Calculated properties

crystal  symmetry  theory  remark  ΔEf [eV atom⁻¹]
Ca2LiPSe  P4/mmm  r²SCAN  -  -1.30
Cd4HgZnTe6  P3m1  GGA-PBEsol  -  -0.33
CaIr4Zn8  I4/mmm  LDA  doubtful: it includes the strain energy of another functional's geometry  -0.28
Cu3Ni2Pt2  C2/m  r²SCAN  -  -0.09
Hg3V2O6  C2/m  r²SCAN  -  -1.71
Fe4K4O20P5  Cc  r²SCAN+U  -  -2.34
Ba3N3Y  P1  r²SCAN  -  -0.88
O4S3Sc4  Amm2  optB88-vdW  doubtful: it includes the strain energy of another functional's geometry  -3.02
BaNd2O5Zn  I4/mcm  GGA-PBE  -  -2.73
Ag4GeS8SnZn2  P1  LDA  doubtful: it includes the strain energy of another functional's geometry  -0.42
Pd6Au2Zn3Cd  I4mm  r²SCAN  -  -0.43
Sc2MoGa5  I4mm  GGA-PBEsol  -  -0.45
Pd5Sc4Sr  P4/mmm  r²SCAN  -  -0.84
B6Na3O13V  P212121  BEEF-vdW  it relaxed far from the starting structure  -2.37
Ti2MoNi  P4/mmm  HSE  -  -0.24
AgSe8Sn4  R-3m  r²SCAN+rVV10  -  -0.41